| Crystal | Symmetry | Functional | Remark | Result |
|---|---|---|---|---|
| AuSb₄ | R3̄m | r2SCAN | - | magnetic moment per formula unit 0.00 μB |
| Mg₂Cu₂HfSiO₈ | C2/m | HSE06 | another spin order may be lower | net moment 2.00 μB/formula unit |
| Sr2InHfO6 | P21/c | r2SCAN | - | net moment 1.0 μB/formula unit |
| Sc₅Te₂ | Cmcm | r²SCAN+rVV10 | the magnetic order is undecided | M_tot 1.10 μB per formula unit |
| potassium plumbate (K₂PbO₃) | Cmc2₁ | r²SCAN+rVV10 | - | net moment per formula unit 0.00 μB |
| Zn₂TaN₃ | Cmc2₁ | r2SCAN | - | net moment 0.00 μB/formula unit |
| Mg₂TaN₃ | Imm2 | r2SCAN | - | total spin moment 0.00 μB per formula unit |
| trigonal HfMo2O8 | P-3m1 | HSE06 | - | total spin moment per formula unit 0.00 μB |
| Cs₂Na₂BeP₂ | R3̄m | r2SCAN | - | total spin moment 0.00 μB/formula unit |
| AuCuCoSn | Ama2 | r2SCAN | another spin order may be lower | total magnetic moment 1.61 μB per formula unit |
| Na2NiMnO4 | P2/c | r²SCAN+U | the magnetic order is undecided | magnetic moment 1.00 μB/formula unit |
| Ga2S3 | Pmmn | r²SCAN+rVV10 | - | magnetic moment per formula unit 0.00 μB |
| Ac₂RuGa | Amm2 | r²SCAN+rVV10 | - | total magnetic moment 0.00 μB/formula unit |
| TaRe | Pm3̄m | r2SCAN | - | magnetic moment 0.00 μB/formula unit |
| scandium zirconate (Sc₄Zr₃O₁₂) | P1̄ | r2SCAN | - | total spin moment per formula unit 0.00 μB |
| chalcopyrite magnesium germanium arsenide | - | vdW-DF-cx | - | net moment 0.00 μB/formula unit |
| ErY3Cu4Ge4 | Pm | r²SCAN+rVV10 | 4f moments left out | magnetic moment 0.00 μB per formula unit |
| TlVCl₂F | Cmcm | r²SCAN+rVV10 | - | magnetic moment 0.00 μB per formula unit |
| Hf₂Co₁₂P₇ | P6̄ | r2SCAN | - | magnetic moment 7.23 μB per formula unit |
| CaBiCrO₅ | Pbca | r²SCAN+U | - | net magnetic moment 1.00 μB/formula unit |
| CaYbO₂ | R3̄m | r2SCAN | - | net magnetic moment 0.00 μB per formula unit |
| V2Pt2Se5Te3 | P3m1 | optB88-vdW | another spin order may be lower | magnetic moment per formula unit 2.49 μB |
| Mg₂NiGaO₆ | R3 | PBEsol | another spin order may be lower | net magnetic moment 1.00 μB/formula unit |
| Sr₃Ge₂O₇ | I4/mmm | r2SCAN | - | total spin moment 0.00 μB/formula unit |
| AuScO | Pbam | r²SCAN+rVV10 | - | magnetic moment per formula unit 0.00 μB |
| Zr₂TiO₃ | P6̄2m | r2SCAN | - | net magnetic moment 0.00 μB/formula unit |
| NaLi₃N₄ | Pm | r2SCAN | - | net magnetic moment 0.00 μB per formula unit |
| LaNiInRuO6 | P2/c | r²SCAN+U | - | magnetic moment per formula unit 0.00 μB |
| YNiB4 | Cmmm | r2SCAN | - | total magnetic moment per formula unit 0.00 μB |
| PbCu₂F₆ | C2/m | r2SCAN | - | total spin moment per formula unit 0.00 μB |
| Ni₁₂GeSb₃ | P4/mmm | r2SCAN | - | magnetic moment 0.00 μB/formula unit |
| W31Ag | Fm-3m | r2SCAN | - | magnetic moment 0.00 μB per formula unit |